Simulation summary

We ran DFT (r2SCAN) on N_O–Sb_Sn in tetragonal rutile stannic oxide and found that its ΔE relative to the closest pair (lowest found, q = 0, d = 3.61 Å) is 0.49 eV, its ΔE relative to the closest pair (lowest found, q = 0, d = 3.81 Å) is 0.43 eV, its ΔE relative to the closest pair (lowest found, q = 0, d = 4.26 Å) is 0.51 eV, its ΔE relative to the closest pair (lowest found, q = 0, d = 4.67 Å) is 0.42 eV and its ΔE relative to the closest pair (lowest found, q = 0, d = 4.83 Å) is 0.48 eV.